With rMS-RPBEl, we obtain for FeSnPb (space group Ima2) (magnetic moments reversed on every other (110) plane) a magnetic moment per atom of 0.00 Bohr magnetons per atom.
Calculations on 2H delafossite silver aluminum oxide with r2SCAN0 yield a magnetic moment per atom of 0.00 Bohr magnetons per atom.